First-principles data

Task: estimate the DFT-PBEsol result for sinoite (disilicon dinitride oxide).
Answer: lowest q = 0 optical phonon frequency ν$_{opt}$ (minus sign if imaginary) 175.5 cm-1, lattice thermal conductivity at room temperature, averaged over x, y and z 76.65 W/m-K and isotopically pure lattice thermal conductivity κ$_{pure}$ at room temperature, averaged over x, y and z 77.80 W/m-K

Q: What does PET-OMat-S (machine-learned potential) give for BAl2PAs2 (space group P3m1)?
A: The lowest q = 0 optical phonon frequency ν$_{opt}$ (minus sign if imaginary) is 81.43 cm-1.

Task: estimate the optB88-vdW result for BN (space group P-6m2).
Answer: lowest q = 0 optical phonon frequency ν$_{opt}$ (minus sign if imaginary) 51.83 cm-1

Task: estimate the PBE+D3(BJ) result for β-InSe (space group P63/mmc).
Answer: lowest q = 0 optical phonon frequency ν$_{opt}$ (minus sign if imaginary) 10.51 cm-1

Q: What does DFT-PBEsol give for tetragonal TiNbRu$_2$ (space group #123)?
A: The lowest q = 0 optical phonon frequency ν$_{opt}$ (minus sign if imaginary) is 143.2 cm-1.

Task: estimate the rev-vdW-DF2 result for hexagonal carborundum (space group #187) (-1.5% biaxial strain in (0001), no Poisson relaxation).
Answer: lowest q = 0 optical phonon frequency ν$_{opt}$ (minus sign if imaginary) 67.14 cm-1

Q: What does DFT-PBEsol give for cubic Li$_2$RhAl (space group #216) (using the Li$_2$AgAl cell parameters)?
A: The lowest q = 0 optical phonon frequency ν$_{opt}$ (minus sign if imaginary) is 166.1 cm-1.

Task: estimate the DFT-PBEsol result for B2 PdCu (uniaxially strained by -1% along [110]).
Answer: lowest q = 0 optical phonon frequency ν$_{opt}$ (minus sign if imaginary) 219.2 cm-1, electron-phonon mass enhancement parameter λ 0.115 and electronic MFP λ$_e$ (T = 300 K) 27.37 nm